Calculated properties

Pd3Se4 (space group R-3m)
functional: r2SCAN+rVV10
bulk modulus B0: 67 GPa